Simulation summary

Formula  Symmetry  System  Functional  Strain energy E<sub>s</sub> [meV atom⁻¹]  Uniaxial stress (tension positive) [GPa]
rhombohedral SrCO<sub>3</sub> (strontium carbonate)  R3m, #160  +0.75% uniaxial deformation along [0001]  SevenNet-0 (machine-learned potential)  0.095  0.301